According to DFT-r2SCAN, Ca₂LaTaO₆ (Pc) has a unit cell volume of 272.8 Å³ and a number of formula units Z of 2.

According to DFT-r2SCAN, CaAgZnF₆ (P4₂nm) has a unit cell volume of 249.8 Å³ and a number of formula units Z of 2.

According to DFT-PBE, spinel CdCr₂S₄ has a unit cell volume (56 atoms) of 1096 Å³.

At the rev-vdW-DF2 level, WSi₄As₂P₄ (P6̄m2) shows a unit cell volume (Z = 1) of 222.2 Å³ and a volume per atom of 20.20 Å³.

According to vdW-DF2, inverse perovskite Sr₃SnO has a unit cell volume (Z = 1) of 144.8 Å³.

According to SCAN, CaNi2Si2 (I4/mmm) has a unit cell volume of 149.7 Å³ and a number of atoms in the cell of 10.

According to DFT-r2SCAN, La₂IrCu₂ (C2/m) has a unit cell volume of 458.2 Å³, a number of atoms in the cell of 20 and a volume per atom of 22.91 Å³.

According to r2SCAN+U, Ac₃Cu₂MnO₉ (P3̄m1) has a unit cell volume (Z = 1) of 181.5 Å³ and a volume per atom of 12.10 Å³.